DFT results

Within PBEsol+DMFT at 600 K with a fixed double counting, paramagnetic, Ti₉N (R3̄m, no. 166) (double counting: fixed, bands: pbesol, kelvin: 600) is found to have a DMFT gap in the paramagnetic phase of 0.0 eV, a DMFT mass enhancement of 1.26, a Sommerfeld constant per formula unit calculated within DMFT of 33.3 mJ/(mol K²), a largest long-lived local moment of the paramagnet along a single axis from dynamical mean-field theory of 0.23 μ_B and a largest single-axis instantaneous local moment from dynamical mean-field theory of 1.70 μ_B.